Simulation summary

Crystal, Symmetry, System, Method, Remark, Static dielectric constant ε0, experimental value
calcium orthostannate, Pbam, -, r²SCAN, -, 11.7, -
rhombohedral indium oxide, -, "+3.6% (0001) biaxial strain, out-of-plane dimension fixed", PBE, doubtful, 18.4, -
1T-SnSSe, -, -, PBE+D3(BJ), doubtful, 18.3, -
Li2 Sb1 Tl1, Fm-3m, -, HSE06, -, 130.6, -
Ca2Nb2O7, Cc, -, r²SCAN, -, 100.3, "Ca2Nb2O7 (monoclinic, P21): static permittivity 45 (constant strain, 11 component)"
Pt1 S4 Zr1, P3m1, -, PBE+D3(BJ), doubtful, 27.6, -
Cs3GaWO6, Cmc21, -, r²SCAN, -, 8.1, -
Al2Ga2P3As, Amm2, -, PBEsol, -, 12.0, -
Ca1 Ge1 N2, R-3m, -, PBEsol, -, 9.7, -
zircon-type scandium phosphate, I4_1/amd, -, r²SCAN+rVV10, -, 10.8, -
SrTh2N2F4, P-3m1, -, r²SCAN, -, 14.5, -
F6 Hf5 O7, Pmma, -, HSE06, -, 15.3, -
Cd3 Na2 Te4, P-43m, at 1.5 GPa, PBEsol, doubtful, 10.3, -
ScTeCl, C2/m, -, r²SCAN+rVV10, -, 13.0, -
InGa3Al2N6, P-4m2, -1.5% biaxial strain in the (001) plane, PBE, -, 10.7, -
ordered K0.5Na1.5O, Pn-3m, -, PBEsol, -, 11.0, -
chalcopyrite cadmium silicon arsenide, -, -, r²SCAN, doubtful, 13.9, -
double perovskite Ba2InSbO6, -, -, r²SCAN, -, 18.2, Ba2InSbO6 (tetragonal): static permittivity 15.2 (at 1 MHz)
wurtzite ZnO, P63mc, "+2% uniaxial strain along [0001], other dimensions held", PBE, doubtful, 11.7, "unstrained ZnO (P63mc): static permittivity 9 (300 K, bulk)"
Al1 B1 N2, P3m1, biaxially strained by -1.5% in the (0001) plane, PBE, -, 9.4, -
Cl1 O4 Ta1, Cc, -, r²SCAN+rVV10, -, 50.0, -
Cs2 S3 Ti1, Cmcm, -, r²SCAN+rVV10, -, 10.5, -
KGeBr3, R3c, -, r²SCAN+rVV10, -, 11.3, -
Pb(HCO2)(OH), P-1, -, r²SCAN, -, 11.9, -